Formula  Symmetry  Method  Result
CoPrLi2H8  P-3m1  r2SCAN meta-GGA  cell volume (12 atoms) 100.3 Å³; volume per atom 8.360 Å³
ScLa5O9  Cm  PET-MAD-S 1.6 (machine-learned potential)  cell volume 475.9 Å³; number of formula units Z 2